When CaIn4 [C2/m] is calculated with r2SCAN, the density of electronic states at εF is 0.27 per eV per atom.

When YSc2Cu [Cmcm] is calculated with r2SCAN, the density of electronic states at εF is 0.70 per eV per atom.

We ran r2SCAN on La2PtZn2 [C2/m] and found that its density of electronic states at εF is 0.84 per eV per atom.

We ran r2SCAN on Y4CTe2Se [P2/m] and found that its density of electronic states at εF is 0.34 per eV per atom.

When NiIrAsO6 [P-31c] is calculated with r²SCAN+U, the density of electronic states at εF is 0.14 per eV per atom.

We ran r2SCAN on TaCoAl [P-62m] and found that its density of electronic states at εF is 0.13 per eV per atom.

We ran r2SCAN on V3NiGa4 [Pmn21] and found that its density of electronic states at εF is 0.38 per eV per atom.

When Ti2Cr4Al3C3 [C2/c] is calculated with r2SCAN, the density of electronic states at εF is 0.39 per eV per atom.

We ran r2SCAN on Sc2Rh2Ga [Immm] and found that its density of electronic states at εF is 0.52 per eV per atom.

When NiPtZn3 [C2/c] is calculated with r2SCAN, the density of electronic states at εF is 0.28 per eV per atom.

We ran r2SCAN on LaScAl2 [P4/mmm] and found that its density of electronic states at εF is 0.49 per eV per atom.

When La8Zn2Ga [C2/m] is calculated with r2SCAN, the density of electronic states at εF is 0.96 per eV per atom.

When Sc2Mg2Ag2CdTl [P-4m2] is calculated with r2SCAN, the density of electronic states at εF is 0.32 per eV per atom.

We ran r2SCAN on YPtSn3 [I4mm] and found that its density of electronic states at εF is 0.25 per eV per atom.

We ran r²SCAN+rVV10 on In2GaBi [P4/mmm] and found that its density of electronic states at εF is 0.42 per eV per atom.

When Ca2LaZn [P4mm] is calculated with r2SCAN, the density of electronic states at εF is 0.62 per eV per atom.